Calculated properties

compound & space group & system & theory & remark & result \\
\hline
Li2 O4 Rb2 Si1 & P$\bar{1}$, No. 2 & Ba-on-Rb substitution ($\mathrm{Ba_{Rb}}$), site 2i at 0.29 0.73 0.02, in the growth that favours it most & r2SCAN with HSE06 band edges & further charges may be stable & formation energy E$_f$ of the defect with charge +1 for a Fermi level at the top of the valence band -3.34 eV \\
B2 Mg1 O5 Sr1 & P2$_1$/c, No. 14 & La-on-Sr substitution ($\mathrm{La_{Sr}}$), in the growth that favours it most & r2SCAN with HSE06 band edges & - & formation energy E$_f$ of the defect with charge +1 for a Fermi level at the top of the valence band -3.74 eV; formation energy E$_f$ of the defect with charge 0 for a Fermi level at the top of the valence band 1.86 eV; formation energy E$_f$ of the defect with charge -1 for a Fermi level at the top of the valence band 7.02 eV \\
F7 Sb2 & P2$_1$/m, No. 11 & F-site vacancy ($\mathrm{V_{F}}$), site 2e at 0.85 0.25 0.79, in the growth that favours it most & r2SCAN+rVV10 with HSE06 band edges & further charges may be stable; From another starting structure this defect rearranged the whole cell, so a lower form exists, its energies are upper limits, and its levels may be wrong & formation energy E$_f$ of the defect with charge +1 for a Fermi level at the top of the valence band -1.73 eV \\
Ba1 Rh2 Si9 & C2/c, No. 15 & Ga-on-Si substitution ($\mathrm{Ga_{Si}}$), site 8f at 0.0 0.34 0.52, in the growth that favours it most & r2SCAN with HSE06 band edges & - & formation energy E$_f$ of the defect with charge 0 for a Fermi level at the top of the valence band 0.79 eV; formation energy E$_f$ of the defect with charge -1 for a Fermi level at the top of the valence band 0.79 eV \\